{"compound": "hexagonal LiSr2Mg3", "space_group": "P63/mmc, no. 194", "method": "GGA-PBE", "unit cell volume (Z = 2) [Å³]": 376.7, "volume per atom [Å³]": 31.39}